With SevenNet-l3i5 (machine-learned potential), we obtain for Cs₃Ag₂I [P4/mmm, #123] a cell volume V (Z = 1) of 282.1 Å³.
With DFT (r2SCAN), we obtain for CaAuPb₂ [P4/nmm, #129] a conventional cell volume of 212.1 Å³ and a number of formula units Z of 2.
Calculations on Ag₂CdSnSSe₃ [Amm2, #38] with DFT (PBEsol) yield a cell volume of 845.7 Å³, a number of formula units Z of 4 and a volume per atom of 26.43 Å³.
Calculations on LiV₂F₅ [Imm2, #44] with r2SCAN+U yield a conventional cell volume of 185.0 Å³ and a number of formula units Z of 2.
With DFT (r2SCAN), we obtain for Rh₂NbSn [I4/mmm, #139] a volume of the conventional unit cell of 129.0 Å³ and a number of formula units Z of 2.
Calculations on beta-V2N [P-31m] with DFT (r2SCAN) yield a volume of the conventional unit cell of 92.98 Å³ and a number of atoms in the cell of 9.
Calculations on LuLi₅F₈ [I4̄m2, #119] with DFT (r2SCAN) yield a unit cell volume of 271.5 Å³, a number of formula units Z of 2 and a volume per atom of 9.698 Å³.
Calculations on Ti5Cu3 [Im-3m] with EAM (force field) yield a volume of the unit cell (16 atoms) of 249.6 Å³.
With DFT (r2SCAN), we obtain for Sb₄SiSe₈ [F4̄3m, #216] a unit cell volume of 1528 Å³ and a number of formula units Z of 4.
Calculations on ordered In₀.₅Al₀.₅N [R3̄m, #166] with WC yield a unit cell volume (hexagonal axes, 12 atoms) of 125.5 Å³.
Calculations on Hf5WCo4 [P4/mmm] with PET-OMat-S (machine-learned potential) yield a cell volume V (Z = 1) of 163.0 Å³ and a volume per atom of 16.30 Å³.
With DFT (r2SCAN), we obtain for V₄Mn₃Mo [Im3̄m, #229] (remark: doubtful) a volume of the unit cell of 218.2 Å³, a number of atoms in the cell of 16 and a volume per atom of 13.64 Å³.
With DFT (r2SCAN), we obtain for Mn₂PdS₄ [C2/m, #12] a unit cell volume (14 atoms) of 240.4 Å³ and a volume per atom of 17.17 Å³.
Calculations on Pd₂NiSn₄ [R3̄m, #166] with DFT (r2SCAN) yield a conventional cell volume (hexagonal axes) of 424.7 Å³, a number of formula units Z of 3 and a volume per atom of 20.22 Å³.
With DFT (r2SCAN), we obtain for Ta₅W₄Au [P4/mmm, #123] a unit cell volume of 170.4 Å³ and a number of atoms in the cell of 10.
Calculations on RaIrPtSe₆ [P312, #149] with rMS-RPBEl yield a conventional cell volume of 271.0 Å³, a number of atoms in the cell of 9 and a volume per atom of 30.11 Å³.
Calculations on BiSbSTeSe [Cm, #8] with PET-OMat-S+D3(BJ) (machine-learned potential) yield a cell volume of 571.7 Å³, a number of formula units Z of 4 and a volume per atom of 28.58 Å³.
With DFT (PBE), we obtain for KBF4 [I-4] a cell volume of 185.8 Å³ and a number of formula units Z of 2.
Calculations on YZrGa₃ [Cmcm, #63] with DFT (r2SCAN) yield a conventional cell volume of 402.4 Å³, a number of atoms in the cell of 20 and a volume per atom of 20.12 Å³.
With DFT (r2SCAN), we obtain for Na₂AgAs₂ [C2/m, #12] a unit-cell volume of 438.8 Å³, a number of formula units Z of 4 and a volume per atom of 21.94 Å³.
Calculations on Ca₁₅ThSn₁₆O₄₈ [R3, #146] with B3LYP yield a unit cell volume (hexagonal axes) of 3341 Å³ and a number of atoms in the cell of 240.
With DFT (r2SCAN), we obtain for AuBiO₂ [P2₁/m, #11] a cell volume (Z = 2) of 140.1 Å³.
Calculations on C16H10CdN4O2 [P-1] with HSE06+D3(BJ) yield a cell volume (Z = 1) of 334.7 Å³.
Calculations on Pb₂InO₃Br [P222₁, #17] with r2SCAN+rVV10 yield a volume of the unit cell of 265.9 Å³ and a number of atoms in the cell of 14.